compound & space group & method & vibrational entropy at 50 K [J/(mol K)] & vibrational entropy at 100 K [J/(mol K)] & vibrational entropy at 200 K [J/(mol K)] & vibrational entropy at 298 K [J/(mol K)] & vibrational entropy at 600 K [J/(mol K)] & vibrational entropy at 1000 K [J/(mol K)] \\
\hline
K2CrOF5 & Cmcm & r²SCAN+U & 34.2 & 92.7 & 187.2 & 257.4 & 398.7 & 509.4 \\